First-principles data

* monoclinic Sn3P4 (tin phosphide) in #12: r2SCAN imaginary dielectric function ε2 (interband only) at 0.5 eV 19, imaginary dielectric function ε2 (interband only) at 0.75 eV 16, imaginary dielectric function ε2 (interband only) at 1 eV 16, imaginary dielectric function ε2 (interband only) at 1.25 eV 13, imaginary dielectric function ε2 (interband only) at 1.5 eV 17, imaginary dielectric function ε2 (interband only) at 2 eV 21
* rhombohedral lanthanum gallium oxide in #167, O vacancy defect: r2SCAN with HSE06 band edges 300 K emission peak width (FWHM) for capture of a VBM hole by the +1 charge state 0.62 eV
* orthorhombic La3Ag4Ga4 intermetallic in #71: r2SCAN plasma frequency 3.70 eV, root mean square (RMS) electron velocity on the Fermi surface 4.25 ×10⁵ m/s, product of electrical resistivity ρ and carrier mean free path λ 16.2 ×10⁻¹⁶ Ω m², lowest plasma frequency ωp 2.89 eV, ωp,max 4.69 eV, product of resistivity and electron mean free path along the most favourable axis 9.90 ×10⁻¹⁶ Ω m²
* orthorhombic La2AgGaSe5 (lanthanum silver gallium selenide) in #36: r2SCAN+rVV10 electron effective mass 0.42 m_0
* orthorhombic BiV3O9 (bismuth vanadium oxide) in #20, (010) facet, terminated by 2 O over 2 V, from the bulk band edges: r2SCAN surface EA 6.20 eV
* BaMg2P2 in P-3m1, C on P's site, in the growth that favours it most: r2SCAN+rVV10 with HSE06 band edges energy of formation for net charge +2 with the electron chemical potential at the VBM 2.96 eV, energy of formation for net charge +1 with the electron chemical potential at the VBM 2.26 eV, energy of formation for net charge 0 with the electron chemical potential at the VBM 2.48 eV, energy of formation for net charge -1 with the electron chemical potential at the VBM 3.28 eV
* chalcopyrite zinc silicon diphosphide, T/K = 600: r2SCAN κL 12 W m-1 K-1, κL (isotopically pure) 12 W m-1 K-1, κph with boundary scattering for 100 nm grains 4.7 W m-1 K-1, thermal diffusivity of the lattice 5.9 mm²/s, CV/V 2.09 MJ/(m³ K), anharmonic phonon linewidth as a percentage of phonon frequency (weighted by heat capacity) 1.4
* hexagonal LaRu3B2 (lanthanum ruthenium boride) in #191: r2SCAN (remark: without LO-TO splitting) highest phonon wavenumber at q = 0 (without LO–TO splitting) 575 1/cm
* orthorhombic PbZnCu2S2Se2 in #42: PET-OMat-S (machine-learned potential) lowest zone-center optical phonon frequency (negative if imaginary) 59.38 1/cm
* monoclinic Nb2VC2 (niobium vanadium carbide) in #12: r2SCAN number of electrons in occupied 4d states per Nb atom 4.0, occupied Nb 4d band centre relative to EF -3.55 eV, number of electrons in occupied 3d states per V atom 3.8, occupied V 3d band centre relative to EF -2.31 eV, number of electrons in occupied 2p states per C atom 3.2, occupied C 2p band centre relative to EF -4.48 eV
* cubic Sr4Cu6F19 (strontium copper fluoride) in #197: r2SCAN magnetization 0.16 T, spin polarisation at the Fermi level -100 %
* Hf3FeAl12 in P4/mmm: r2SCAN magnitude of the Fe spin magnetic moment with spin-orbit coupling 2.06 μB